DFT results

Calculations on Ta2VN3 (Cm, No. 8) with PBEsol+DMFT yield an electronic specific-heat coefficient γ of 0.936 mJ/(mol K²).